Simulation summary

[WC] CaIn4Bi2 in C2/m: volume of the unit cell = 390.4 Å³, number of atoms in the cell = 14
[r²SCAN] CsHgAs in Cmcm: volume of the unit cell = 477.2 Å³, number of atoms in the cell = 12
[GGA-PBEsol] Y2Sc in Cmcm: volume of the unit cell = 343.3 Å³, number of atoms in the cell = 12
[GGA-PBEsol] CoFe in P-6m2: volume of the unit cell (2 atoms) = 19.65 Å³
[GGA-PBE] ordered Si0.5Sn0.5 in Fm-3m: volume of the unit cell (8 atoms) = 180.7 Å³
[HSE] In3Al2P2As3 in Cm: volume of the unit cell (20 atoms) = 500.3 Å³
[r²SCAN] Mg2InSbO6 in R3: volume of the unit cell (hexagonal axes, Z = 3) = 336.3 Å³
[HSE] Ca4MgO5 in R-3m: volume of the unit cell (hexagonal axes) = 386.1 Å³, number of atoms in the cell = 30, volume per atom = 12.87 Å³
[GGA-PBEsol] Si5Ge7 in Cm: volume of the unit cell (Z = 2) = 516.3 Å³
[r²SCAN] zinc-blende GaP in F-43m: volume of the unit cell (Z = 4) = 164.5 Å³, volume per atom = 20.56 Å³
[r²SCAN] MoPt in P4/mmm: volume of the unit cell = 30.38 Å³, number of formula units Z = 1
[r2SCAN+U] cubic vanadium(II) oxide: volume of the unit cell (Z = 4) = 80.08 Å³
[GGA-PBE] NdCo2Ge2 in I4/mmm: volume of the unit cell (10 atoms) = 166.6 Å³
[r²SCAN] SrIr2B2 in Fddd: volume of the unit cell (Z = 8) = 611.6 Å³
[GGA-PBEsol] rock-salt germanium(II) sulfide: volume of the unit cell = 151.9 Å³, number of formula units Z = 4
[GGA-PBEsol] Ga4AlP5 in R3m: volume of the unit cell (hexagonal axes, 30 atoms) = 604.8 Å³
[HSE] zinc-blende beryllium polonide in F-43m: volume of the unit cell (8 atoms) = 199.6 Å³
[r²SCAN] Mn2FeGe3 in Cmmm: volume of the unit cell (Z = 2) = 178.3 Å³
[GGA-PBE] CeTa2O6 in P-1: volume of the unit cell (Z = 2) = 259.6 Å³, volume per atom = 14.42 Å³
[rVV10] yttrium oxide bromide (YOBr) in R-3m: volume of the unit cell (hexagonal axes) = 382.1 Å³, number of formula units Z = 6
[PET-OMAD-S+D3(BJ) (machine-learned potential)] ScAlWO6 in P312: volume of the unit cell (9 atoms) = 94.93 Å³
[HSE] BaS2 in Immm: volume of the unit cell (Z = 2) = 182.9 Å³
[PBE+U] Sr2LaCr3O8 in P4/mmm: volume of the unit cell (Z = 1) = 185.4 Å³
[GGA-PBEsol] CoAg7 in Fm-3m (remark: not the ground state): volume of the unit cell (32 atoms) = 512.5 Å³
[GGA-PBE] sodium iron arsenide (NaFeAs) in P4/nmm (remark: doubtful): volume of the unit cell (Z = 2) = 106.3 Å³, volume per atom = 17.71 Å³
[r2SCAN+SOC] Al4Se3S2 in C2/m: volume of the unit cell (Z = 2) = 353.5 Å³, volume per atom = 19.64 Å³
[r2SCAN+SOC] ordered Nb0.2Ta0.8 in I4/mmm: volume of the unit cell = 180.2 Å³, number of atoms in the cell = 10
[PET-OMAD-S (machine-learned potential)] Na3LiH4 in Pm-3m: volume of the unit cell = 99.88 Å³, number of formula units Z = 1
[PW91] HfTaWC in P-6m2: volume of the unit cell (Z = 2) = 123.4 Å³
[r²SCAN] Gd3AuO6 in P-1: volume of the unit cell (Z = 1) = 141.0 Å³
[PET-OMat-S (machine-learned potential)] Cs2CrS2 in Ibam: volume of the unit cell = 671.7 Å³, number of formula units Z = 4, volume per atom = 33.58 Å³
[r²SCAN] Li2MgSiS4 in I-4: volume of the unit cell = 324.5 Å³, number of formula units Z = 2